Simulation summary

Crystal  Space group  Case  Theory  Result  measured
AuAlS2  C2/c  -  DFT-r2SCAN  volume 19.0 Å³ per atom  -
La₄Ga₂Sn₅ intermetallic  P2/m  -  DFT-r2SCAN  bulk modulus 61 GPa  -
AsBiS₃  Pnma  -  r²SCAN+rVV10  electron density of states mass 0.35 m_e; effective density of conduction states at 300 K 5.2e+18 per cm³; distance to the next conduction band 0.19 eV; hole mass 0.55 m_e; hole density of states mass 0.60 m_e; effective density of valence states at 300 K 1.2e+19 per cm³  -
As₃Mg₂PSn₂  C2  electron carriers  r²SCAN with spin–orbit coupling  Seebeck coefficient at 900 K (doping 1e+18 per cm³) -414 μV/K; Seebeck coefficient at 900 K (doping 1e+19 per cm³) -240 μV/K; Seebeck coefficient at 900 K (doping 1e+20 per cm³) -170 μV/K  -
YNi₂Ge₃ (yttrium nickel germanide)  I4/mmm  -  DFT-r2SCAN  width of hyperbolic range 0.00 eV; mean interband ε2 from 800 to 2500 nm 33  -
strontium iron molybdenum oxide  P2₁/c  -  DFT-HSE06  calculated band gap 0.30 eV  Sr2FeMoO6 (double perovskite, P4/mmm): band gap = 0 eV (metallic, no gap)
La₂SSeTe₄  Amm2  -  rVV10  density of states within about 0.2 eV of the Fermi level 0.176 states/eV per atom  -
RuIr₄Si₅ (ruthenium iridium silicide)  Cmmm  on the lattice of RuCo4Si5  PBEsol+DMFT  largest lasting moment of a d shell in the paramagnet 0.095 μB; largest instantaneous moment of a d shell 1.349 μB; mass enhancement of the quasiparticles 1.020  -
CdCu₂S₃SiTe(111)  Cm  top layer S, then Si, from the bulk band edges  DFT-HSE06  surface ionization energy 5.60 eV  -
silicon(IV) oxide  I4̄2d  +2% uniaxial strain along [110]  r²SCAN+D3(BJ)  lowest optical phonon at the zone centre (negative if imaginary) 142.5 cm⁻¹; mean electronic relative permittivity 2.161; long-wavelength refractive index (mean over directions) 1.470  unstrained SiO2 (amorphous): electronic permittivity = 2.13; unstrained SiO2 (quartz, P3121): refractive index = 1.555 (average index)
zircon-type hafnium(IV) silicate  -  phosphorus–vacancy defect pair (PSi–VO)  DFT-r2SCAN  metastable transition level above valence band (+3/+2) 1.94 eV; metastable transition level above valence band (+2/+1) 0.92 eV; metastable transition level above valence band (+1/0) 4.95 eV; metastable transition level above valence band (0/-1) 4.82 eV; metastable transition level above valence band (-1/-2) 5.09 eV; metastable transition level above valence band (-2/-3) 4.81 eV  -
MgAg₄ intermetallic  I4/m  -  DFT-r2SCAN  states at the Fermi level per eV per atom of its element (Ag 4d) 0.034  -